Computed values

PBEsol gives SnCs2As2 [Ibam, no. 72] a cell volume V of 780.9 Å³ and a number of atoms in the cell of 20.
r²SCAN gives SnZnBa [P63/mmc, no. 194] a cell volume V of 190.2 Å³, a number of atoms in the cell of 6 and a volume per atom of 31.70 Å³.
PET-OMat-S (machine-learned potential) gives dimanganese antimonide [P4/nmm, no. 129] (remark: not the ground state) a cell volume of 101.1 Å³ and a number of formula units Z of 2.
r²SCAN predicts that monoclinic MnLi2O3 has a cell volume V of 196.3 Å³ and a number of formula units Z of 4.
PBEsol predicts that RbNa3 [Fm-3m] has a volume of the conventional unit cell of 753.3 Å³ and a number of formula units Z of 4.
PBEsol predicts that In2Pb2O5 [P4/mmm, no. 123] has a unit-cell volume (Z = 1) of 137.7 Å³.
LDA predicts that In3Te2 [C2/m] has a unit cell volume (Z = 2) of 290.1 Å³.
SG4 gives Ga2InS2 [R3m, no. 160] a unit cell volume (hexagonal axes) of 294.8 Å³ and a number of formula units Z of 3.
r²SCAN gives MgPbF6 [R-3] a unit-cell volume (hexagonal axes, Z = 3) of 329.6 Å³ and a volume per atom of 13.73 Å³.
rVV10 predicts that InAl2P3 [P3m1] has a conventional cell volume (6 atoms) of 120.9 Å³ and a volume per atom of 20.15 Å³.
MACE-MPA-0 (machine-learned potential) predicts that VAg [Pmma] has a cell volume of 63.72 Å³, a number of formula units Z of 2 and a volume per atom of 15.93 Å³.
r²SCAN predicts that GaNb3N [Cmcm, no. 63] has a cell volume V of 290.2 Å³ and a number of atoms in the cell of 20.
r²SCAN gives AlZn2LiSe4 [I-42m, no. 121] a unit cell volume (16 atoms) of 365.1 Å³.
MACE-MPA-0 (machine-learned potential) predicts that Pt3Co3Ti2 [R-3m, no. 166] has a volume of the conventional unit cell (hexagonal axes, 24 atoms) of 329.4 Å³.
MACE-MPA-0 (machine-learned potential) gives Fe3Pd [R-3m] a unit cell volume (hexagonal axes, 12 atoms) of 156.7 Å³ and a volume per atom of 13.06 Å³.
r²SCAN gives Nb2LaFrO7 [P4/mmm, no. 123] a conventional cell volume (11 atoms) of 175.3 Å³.
r²SCAN gives GaZr4P [P4/mcc, no. 124] a unit cell volume (12 atoms) of 232.2 Å³ and a volume per atom of 19.35 Å³.
r²SCAN predicts that sodium hexafluorophosphate [Fm-3m, no. 225] has a unit cell volume (Z = 4) of 467.2 Å³ and a volume per atom of 14.60 Å³.
PET-OMAD-S (machine-learned potential) predicts that SrGa [C2/m] has a volume of the unit cell of 269.6 Å³ and a number of atoms in the cell of 8.
MACE-MPA-0 (machine-learned potential) predicts that CaTiSeO6 [P312] has a unit-cell volume (9 atoms) of 112.1 Å³.
r²SCAN predicts that Mg4SnPbP4 [I-42m] has a volume of the unit cell of 430.7 Å³ and a number of formula units Z of 2.
MACE-MPA-0 (machine-learned potential) predicts that MgAg2C2O6 [R-3, no. 148] has a conventional cell volume (hexagonal axes) of 386.0 Å³ and a number of atoms in the cell of 33.
GFN1-xTB (tight binding) gives Ga5P4As [I-4] a unit-cell volume (20 atoms) of 455.2 Å³.
PBEsol predicts that Al8Cd [I4/mmm, no. 139] has a unit cell volume of 303.9 Å³ and a number of atoms in the cell of 18.